orthorhombic TiNbMo6 in Amm2
functional: PBEsol
unit cell volume (Z = 2): 248.4 Å³

cubic trinickel silicide in Pm-3m
functional: r2SCAN
volume of the conventional unit cell: 41.58 Å³
number of formula units Z: 1
volume per atom: 10.40 Å³